Simulation summary

Calculations on B1 cadmium sulfide with MS2 yield an energy relative to wurtzite of 81.30 meV atom⁻¹.